We ran DFT-HSE06 on the (11-20) surface of MoGeO2 (space group R-3m) (4.2 Å film) (remark: doubtful) and found that its density of states N(E) averaged over approximately E_F ± 0.2 eV is 0.277 states/eV per atom. We ran DFT-PBEsol on Sr2IrInO6 (space group C2/m, no. 12) (-0.75% (001) biaxial strain) and found that its density of states N(E) averaged over approximately E_F ± 0.2 eV is 0.488 states/eV per atom, its spin polarisation in the vicinity of the Fermi level is -72.02 %, its largest atomic spin magnetic moment is 1.071 Bohr magnetons, its E_strain is 1.008 meV atom⁻¹ and its average in-plane stress (tensile positive) is -1.486 GPa. When Fe2Pd4SeS3 (space group Cm) is calculated with DFT-HSE06 (remark: doubtful: the run may have ended in a false, metastable or unconverged electronic or spin state), the density of states N(E) averaged over approximately E_F ± 0.2 eV is 0.198 states/eV per atom. We ran DFT-HSE06 on Ag2CuSbTe4 (space group I-42m, no. 121) and found that its density of states N(E) averaged over approximately E_F ± 0.2 eV is 0.152 states/eV per atom. When RePd6Au2 (space group C2/m, no. 12) (+1% (010) biaxial strain) is calculated with DFT-r2SCAN, the density of states N(E) averaged over approximately E_F ± 0.2 eV is 1.109 states/eV per atom, the E_strain is 1.712 meV atom⁻¹ and the average in-plane stress (tensile positive) is 1.662 GPa. We ran WC on NbAu (space group P4/nmm, no. 129) and found that its density of states N(E) averaged over approximately E_F ± 0.2 eV is 0.846 states/eV per atom and its mean magnitude of the group velocity on the Fermi surface is 4.852 10⁵ m/s. We ran DFT-r2SCAN on MnFe4Al3 (space group P4/mmm) (remark: doubtful: it relaxed to a cell whose proportions differ from the given one's by over 8%) and found that its density of states N(E) averaged over approximately E_F ± 0.2 eV is 0.674 states/eV per atom, its spin polarisation in the vicinity of the Fermi level is -39.96 %, its elastic constant C11 is 102.5 GPa, its elastic constant C12 is 182.1 GPa, its elastic constant C13 is 62.71 GPa and its elastic constant C33 is 226.2 GPa. When IrAgCu2 (space group P4/mmm, no. 123) (under 2.5 GPa) is calculated with DFT-HSE06, the density of states N(E) averaged over approximately E_F ± 0.2 eV is 0.587 states/eV per atom and the mean magnitude of the group velocity on the Fermi surface is 5.121 10⁵ m/s. We ran DFT-PBEsol on CrRh5 (space group P4/mmm) (+2.4% uniaxial strain along [100]) and found that its density of states N(E) averaged over approximately E_F ± 0.2 eV is 1.162 states/eV per atom, its E_strain is 9.895 meV atom⁻¹ and its σ (uniaxial, tension positive) is 9.887 GPa. We ran optB88-vdW on LaScGa2 (space group P4/mmm) (+1% uniaxial strain along [001], other dimensions held) and found that its density of states N(E) averaged over approximately E_F ± 0.2 eV is 0.631 states/eV per atom, its mean magnitude of the group velocity on the Fermi surface is 3.648 10⁵ m/s, its E_strain is 0.798 meV atom⁻¹ and its σ (uniaxial, tension positive) is 1.066 GPa. When Rh5Al3 (space group Cmmm, no. 65) is calculated with DFT-HSE06, the density of states N(E) averaged over approximately E_F ± 0.2 eV is 0.277 states/eV per atom. We ran DFT-PBEsol on Ir2Rh (space group I4/mmm, no. 139) and found that its density of states N(E) averaged over approximately E_F ± 0.2 eV is 0.985 states/eV per atom and its mean magnitude of the group velocity on the Fermi surface is 6.236 10⁵ m/s. We ran HSE12s on ScCu4Al (space group F-43m, no. 216) and found that its density of states N(E) averaged over approximately E_F ± 0.2 eV is 0.178 states/eV per atom. We ran DFT-r2SCAN on Nb2W8Mo (001) (space group C2/m, no. 12) (20.5 Å slab) and found that its density of states N(E) averaged over approximately E_F ± 0.2 eV is 0.567 states/eV per atom. We ran DFT-PBEsol on V2FeCo3 (space group C2, no. 5) and found that its density of states N(E) averaged over approximately E_F ± 0.2 eV is 1.218 states/eV per atom, its spin polarisation in the vicinity of the Fermi level is -27.03 % and its largest atomic spin magnetic moment is 1.801 Bohr magnetons. We ran WC on A15 niobium-germanium (+3% axial strain in the [001] direction) and found that its density of states N(E) averaged over approximately E_F ± 0.2 eV is 1.211 states/eV per atom and its σ (uniaxial, tension positive) is 5.719 GPa.